Pt5InSn in P4/mmm was studied in r2SCAN meta-GGA, where its cell volume V equals 122.7 Å³ and its number of atoms in the cell equals 7.

Within r2SCAN meta-GGA, Zn7Se4S2Te in Cm is found to have a cell volume V of 631.1 Å³, a number of atoms in the cell of 28 and a volume per atom of 22.54 Å³.